Simulation summary

Au7Ga3Sn (space group C2/m) by r2SCAN meta-GGA → Au 5d PDOS at E_F (states/eV/Au atom) 0.083, Ga 4s PDOS at E_F (states/eV/Ga atom) 0.073, Ga 4p PDOS at E_F (states/eV/Ga atom) 0.34, Sn 5s PDOS at E_F (states/eV/Sn atom) 0.068, Sn 5p PDOS at E_F (states/eV/Sn atom) 0.57
BaAu (space group Cmcm) by r2SCAN meta-GGA → Ba 5d PDOS at E_F (states/eV/Ba atom) 0.97, Au 5d PDOS at E_F (states/eV/Au atom) 0.037
Y3Rh2Ir (space group P-3m1) by r2SCAN meta-GGA → Y 4d PDOS at E_F (states/eV/Y atom) 0.24, Rh 4d PDOS at E_F (states/eV/Rh atom) 0.55, Ir 5d PDOS at E_F (states/eV/Ir atom) 0.27
Y3FeSe (space group P2_1/m) by r2SCAN meta-GGA → Y 4d PDOS at E_F (states/eV/Y atom) 0.54, Fe 3d PDOS at E_F (states/eV/Fe atom) 0.52, Se 4p PDOS at E_F (states/eV/Se atom) 0.056
AgNb2Se2S4 (space group C2/m) by r2SCAN+rVV10 → Ag 4d PDOS at E_F (states/eV/Ag atom) 0.58, Nb 4d PDOS at E_F (states/eV/Nb atom) 0.57, Se 4p PDOS at E_F (states/eV/Se atom) 0.97, S 3p PDOS at E_F (states/eV/S atom) 0.36
ScNb2Mn9 (space group C2/m) by r2SCAN meta-GGA → Sc 3d PDOS at E_F (states/eV/Sc atom) 0.64, Nb 4d PDOS at E_F (states/eV/Nb atom) 0.79, Mn 3d PDOS at E_F (states/eV/Mn atom) 0.46
Y2Mn3RuGe4 (space group P-4m2) by r2SCAN meta-GGA → Y 4d PDOS at E_F (states/eV/Y atom) 0.29, Mn 3d PDOS at E_F (states/eV/Mn atom) 0.50, Ru 4d PDOS at E_F (states/eV/Ru atom) 0.26, Ge 4s PDOS at E_F (states/eV/Ge atom) 0.021, Ge 4p PDOS at E_F (states/eV/Ge atom) 0.084
Pd6GaGe (space group P4/mmm) by r2SCAN meta-GGA → Pd 4d PDOS at E_F (states/eV/Pd atom) 0.76, Ga 4s PDOS at E_F (states/eV/Ga atom) 0.23, Ga 4p PDOS at E_F (states/eV/Ga atom) 0.17, Ge 4s PDOS at E_F (states/eV/Ge atom) 0.067, Ge 4p PDOS at E_F (states/eV/Ge atom) 0.26
HoAsS (space group Pnma) by r2SCAN meta-GGA → Ho 5d PDOS at E_F (states/eV/Ho atom) 0.003, As 4s PDOS at E_F (states/eV/As atom) 0.002, As 4p PDOS at E_F (states/eV/As atom) 0.016, S 3p PDOS at E_F (states/eV/S atom) 0.001
ZrTa2Te6 (space group C2/m) by r2SCAN+rVV10 → Zr 4d PDOS at E_F (states/eV/Zr atom) 0.68, Ta 5d PDOS at E_F (states/eV/Ta atom) 1.52, Te 5s PDOS at E_F (states/eV/Te atom) 0.011, Te 5p PDOS at E_F (states/eV/Te atom) 0.25
Ta6VMo (space group I4/mmm) by r2SCAN meta-GGA → Ta 5d PDOS at E_F (states/eV/Ta atom) 0.80, V 3d PDOS at E_F (states/eV/V atom) 0.93, Mo 4d PDOS at E_F (states/eV/Mo atom) 0.54
Ba6Au2N (space group P21/c) by r2SCAN meta-GGA → Ba 5d PDOS at E_F (states/eV/Ba atom) 0.78, Au 5d PDOS at E_F (states/eV/Au atom) 0.040, N 2p PDOS at E_F (states/eV/N atom) 0.15
LiSr2PtO6 (space group P2_1/c) by r2SCAN meta-GGA → Sr 4d PDOS at E_F (states/eV/Sr atom) 0.012, Pt 5d PDOS at E_F (states/eV/Pt atom) 0.11, O 2p PDOS at E_F (states/eV/O atom) 0.12
MnRh5In4 (space group P4/mmm) by r2SCAN meta-GGA → Mn 3d PDOS at E_F (states/eV/Mn atom) 0.13, Rh 4d PDOS at E_F (states/eV/Rh atom) 0.31, In 5s PDOS at E_F (states/eV/In atom) 0.009, In 5p PDOS at E_F (states/eV/In atom) 0.14
ScHf2Co9 (space group R-3m) by r2SCAN meta-GGA → Sc 3d PDOS at E_F (states/eV/Sc atom) 0.61, Hf 5d PDOS at E_F (states/eV/Hf atom) 0.54, Co 3d PDOS at E_F (states/eV/Co atom) 0.99
La4RuZn (space group C2/c) by r2SCAN meta-GGA → La 5d PDOS at E_F (states/eV/La atom) 1.17, La 4f PDOS at E_F (states/eV/La atom) 0.10, Ru 4d PDOS at E_F (states/eV/Ru atom) 0.25, Zn 3d PDOS at E_F (states/eV/Zn atom) 0.021
BaAu2Ge2 (space group P4/nmm) by r2SCAN meta-GGA → Ba 5d PDOS at E_F (states/eV/Ba atom) 0.42, Au 5d PDOS at E_F (states/eV/Au atom) 0.13, Ge 4s PDOS at E_F (states/eV/Ge atom) 0.056, Ge 4p PDOS at E_F (states/eV/Ge atom) 0.54
Y2RhAuC (space group P4/mmm) by r2SCAN meta-GGA → Y 4d PDOS at E_F (states/eV/Y atom) 0.32, Rh 4d PDOS at E_F (states/eV/Rh atom) 0.23, Au 5d PDOS at E_F (states/eV/Au atom) 0.037, C 2p PDOS at E_F (states/eV/C atom) 0.093
Y3Sc2Al3 (space group Immm) by r2SCAN meta-GGA → Y 4d PDOS at E_F (states/eV/Y atom) 0.70, Sc 3d PDOS at E_F (states/eV/Sc atom) 0.88, Al 3p PDOS at E_F (states/eV/Al atom) 0.26
RhPt14Sb (space group Cmmm) by r2SCAN meta-GGA → Rh 4d PDOS at E_F (states/eV/Rh atom) 1.41, Pt 5d PDOS at E_F (states/eV/Pt atom) 0.99, Sb 5s PDOS at E_F (states/eV/Sb atom) 0.13, Sb 5p PDOS at E_F (states/eV/Sb atom) 0.17
Zr2ZnAs (space group Amm2) by r2SCAN meta-GGA → Zr 4d PDOS at E_F (states/eV/Zr atom) 0.96, Zn 3d PDOS at E_F (states/eV/Zn atom) 0.031, As 4s PDOS at E_F (states/eV/As atom) 0.006, As 4p PDOS at E_F (states/eV/As atom) 0.049
Ta3Rh4In (space group Pmma) by r2SCAN meta-GGA → Ta 5d PDOS at E_F (states/eV/Ta atom) 0.92, Rh 4d PDOS at E_F (states/eV/Rh atom) 0.39, In 5s PDOS at E_F (states/eV/In atom) 0.015, In 5p PDOS at E_F (states/eV/In atom) 0.20
Sn3SbTe4 (space group I4/mmm) by r2SCAN+rVV10 → Sn 5s PDOS at E_F (states/eV/Sn atom) 0.021, Sn 5p PDOS at E_F (states/eV/Sn atom) 0.26, Sb 5s PDOS at E_F (states/eV/Sb atom) 0.012, Sb 5p PDOS at E_F (states/eV/Sb atom) 1.06, Te 5s PDOS at E_F (states/eV/Te atom) 0.044, Te 5p PDOS at E_F (states/eV/Te atom) 0.098
La5Pd6In11 (space group Cmmm) by r2SCAN meta-GGA → La 5d PDOS at E_F (states/eV/La atom) 0.48, La 4f PDOS at E_F (states/eV/La atom) 0.060, Pd 4d PDOS at E_F (states/eV/Pd atom) 0.14, In 5s PDOS at E_F (states/eV/In atom) 0.041, In 5p PDOS at E_F (states/eV/In atom) 0.26
Sr2ZnSn2 (space group C2/m) by r2SCAN meta-GGA → Sr 4d PDOS at E_F (states/eV/Sr atom) 0.083, Zn 3d PDOS at E_F (states/eV/Zn atom) 0.002, Sn 5s PDOS at E_F (states/eV/Sn atom) 0.012, Sn 5p PDOS at E_F (states/eV/Sn atom) 0.080
CaCuIn2 (space group Cmcm) by r2SCAN meta-GGA → Ca 3d PDOS at E_F (states/eV/Ca atom) 0.31, Cu 3d PDOS at E_F (states/eV/Cu atom) 0.049, In 5s PDOS at E_F (states/eV/In atom) 0.050, In 5p PDOS at E_F (states/eV/In atom) 0.27
Ba2Zn3GaGe4 (space group P-4m2) by r2SCAN meta-GGA → Ba 5d PDOS at E_F (states/eV/Ba atom) 0.12, Zn 3d PDOS at E_F (states/eV/Zn atom) 0.010, Ga 4s PDOS at E_F (states/eV/Ga atom) 0.054, Ga 4p PDOS at E_F (states/eV/Ga atom) 0.068, Ge 4s PDOS at E_F (states/eV/Ge atom) 0.027, Ge 4p PDOS at E_F (states/eV/Ge atom) 0.28
Sc2MgAu4Zn (space group R-3m) by r2SCAN meta-GGA → Sc 3d PDOS at E_F (states/eV/Sc atom) 0.95, Au 5d PDOS at E_F (states/eV/Au atom) 0.077, Zn 3d PDOS at E_F (states/eV/Zn atom) 0.006
Y3Rh7As4 (space group C2/m) by r2SCAN meta-GGA → Y 4d PDOS at E_F (states/eV/Y atom) 0.41, Rh 4d PDOS at E_F (states/eV/Rh atom) 0.71, As 4s PDOS at E_F (states/eV/As atom) 0.019, As 4p PDOS at E_F (states/eV/As atom) 0.36
BaRh2Cu (space group R-3m) by r2SCAN meta-GGA → Ba 5d PDOS at E_F (states/eV/Ba atom) 0.11, Rh 4d PDOS at E_F (states/eV/Rh atom) 1.45, Cu 3d PDOS at E_F (states/eV/Cu atom) 0.24
Y2RuSnSi (space group C2/m) by r2SCAN meta-GGA → Y 4d PDOS at E_F (states/eV/Y atom) 0.70, Ru 4d PDOS at E_F (states/eV/Ru atom) 0.50, Sn 5s PDOS at E_F (states/eV/Sn atom) 0.018, Sn 5p PDOS at E_F (states/eV/Sn atom) 0.25, Si 3p PDOS at E_F (states/eV/Si atom) 0.22
RbZn13 (space group Fm-3c) by r2SCAN meta-GGA → Zn 3d PDOS at E_F (states/eV/Zn atom) 0.002